First-principles data

compound; symmetry; functional; result
Y4PdPt3; #25; DFT (r2SCAN); "energy above hull 9 meV/atom; cohesive energy 5.95 eV/atom; states at Fermi level 0.67 per eV per atom; unenhanced Sommerfeld coefficient 12.64 mJ/(mol K²); density 9.80 g/cm³; formation energy with spin-orbit coupling -1.217 eV/atom"
VZnGa2; I-4m2; DFT (r2SCAN); "energy above hull 87 meV/atom; cohesive energy 3.11 eV/atom; states at Fermi level 0.34 per eV per atom; unenhanced Sommerfeld coefficient 3.20 mJ/(mol K²); density 7.37 g/cm³"
Sr2Ir4ZnSb3; #115; DFT (r2SCAN); "energy above hull 27 meV/atom; cohesive energy 4.68 eV/atom; states at Fermi level 0.57 per eV per atom; unenhanced Sommerfeld coefficient 13.5 mJ/(mol K²); density 10.81 g/cm³; formation energy with spin-orbit coupling -0.540 eV/atom"
MnPdAu2; #119; DFT (r2SCAN); "energy above hull 0.0 meV/atom; cohesive energy 3.89 eV/atom; states at Fermi level 0.27 per eV per atom; unenhanced Sommerfeld coefficient 2.60 mJ/(mol K²); density 14.26 g/cm³; formation energy with spin-orbit coupling -0.356 eV/atom"
RhAl8; #139; DFT (r2SCAN); "energy above hull 89 meV/atom; cohesive energy 4.02 eV/atom; states at Fermi level 0.50 per eV per atom; unenhanced Sommerfeld coefficient 10.71 mJ/(mol K²); density 3.85 g/cm³"
Mg4Ag2ZnGa2; P-1; DFT (r2SCAN); "energy above hull 81 meV/atom; cohesive energy 2.30 eV/atom; states at Fermi level 0.24 per eV per atom; unenhanced Sommerfeld coefficient 5.13 mJ/(mol K²); density 5.17 g/cm³"
ScNi7; #187; DFT (r2SCAN); "energy above hull 106 meV/atom; cohesive energy 4.67 eV/atom; states at Fermi level 1.31 per eV per atom; unenhanced Sommerfeld coefficient 24.80 mJ/(mol K²); density 8.24 g/cm³"
Pd9Bi2Sb; #123; DFT (r2SCAN); "energy above hull 46 meV/atom; cohesive energy 3.92 eV/atom; states at Fermi level 0.94 per eV per atom; unenhanced Sommerfeld coefficient 26.5 mJ/(mol K²); density 12.23 g/cm³; formation energy with spin-orbit coupling -0.221 eV/atom"